First-principles data

## NbSn (Pm-3m, no. 221)
PBEsol+DMFT results
Sommerfeld constant: 4.426 mJ/(mol K²)

## Pt3Ni2Al (0 1 0) surface (Cmmm, no. 65), d_slab = 11.6 Å
PBEsol+DMFT results
Sommerfeld constant: 47.160 mJ/(mol K²)

## ordered CuBr1.5Cl0.5 (Pm, no. 6), fixed Ag2Br3Cl cell
PBEsol+DMFT results
remark: doubtful: the run may have ended in a false, metastable or unconverged electronic or spin state
Sommerfeld constant: 6.645 mJ/(mol K²)

## Sc2TiZn (P4/mmm, no. 123)
PBEsol+DMFT results
Sommerfeld constant: 10.844 mJ/(mol K²)

## PdNiP (1 0 0) surface (P4/nmm, no. 129), d_slab = 7.1 Å
PBEsol+DMFT results
Sommerfeld constant: 4.056 mJ/(mol K²)

## BaVNiAs2 (I-4m2, no. 119)
PBEsol+DMFT results
Sommerfeld constant: 37.935 mJ/(mol K²)

## Co3Al4 (R3m)
PBEsol+DMFT results
Sommerfeld constant: 52.654 mJ/(mol K²)

## Pb3Nb2TiO9 (P-3m1, no. 164)
PBEsol+DMFT results
Sommerfeld constant: 16.23 mJ/(mol K²)

## NbZn2 (I4/mmm, no. 139)
PBEsol+DMFT results
Sommerfeld constant: 2.259 mJ/(mol K²)

## CoNi4Cu5 (1 0 0) surface (C2/m, no. 12), d_slab = 6.2 Å
PBEsol+DMFT results
Sommerfeld constant: 135.3 mJ/(mol K²)

## Ba3SrNi2Bi2O12 (P-4m2)
PBEsol+DMFT results
Sommerfeld constant: 7.38 mJ/(mol K²)

## Tl-2212 (Ba2CaCu2Tl2O8), external pressure of 4 GPa
PBEsol+DMFT results
Sommerfeld constant: 4.53 mJ/(mol K²)